Computed values

Within DFT (PBE), cubic perovskite magnesium titanate is found to have a unit-cell volume (5 atoms) of 56.43 Å³ and a volume per atom of 11.29 Å³.
NpCoB4 (Cmmm) was studied in DFT (r2SCAN), where its unit-cell volume equals 228.5 Å³ and its number of formula units Z equals 4.
Cs3RbGeSi3 (P-43n) was studied in DFT (r2SCAN), where its unit-cell volume (64 atoms) equals 2483 Å³.
Within DFT (r2SCAN), ordered AgBTe1.5Se0.5 (C2) is found to have a unit-cell volume of 366.1 Å³ and a number of atoms in the cell of 16.
Within DFT (r2SCAN), beta-silver orthovanadate is found to have a unit-cell volume of 242.7 Å³ and a number of atoms in the cell of 16.
Within DFT (PBEsol), Mn3Ga (Pm-3m) is found to have a unit-cell volume of 45.94 Å³ and a number of atoms in the cell of 4.
In2GaAl3P6 (Cm) was studied in GFN1-xTB (tight binding), where its unit-cell volume (24 atoms) equals 554.1 Å³ and its volume per atom equals 23.09 Å³.
Within hybrid DFT (HSE06), strontium peroxide (SrO2) (C2/c) is found to have a unit-cell volume of 181.7 Å³, a number of formula units Z of 4 and a volume per atom of 15.14 Å³.
LaInO (P4/nmm) was studied in rev-vdW-DF2, where its unit-cell volume equals 141.2 Å³ and its number of formula units Z equals 2.
CaAg6Pb2 (P4/mmm) was studied in DFT (PBEsol), where its unit-cell volume (Z = 1) equals 193.2 Å³.
Li3Y7Ge2S8 (P1) was studied in DFT (r2SCAN), where its unit-cell volume (Z = 1) equals 442.0 Å³.
Within MS-PBEl, Ba3SrGa4Si4 (P-6m2) is found to have a unit-cell volume of 315.4 Å³ and a number of formula units Z of 1.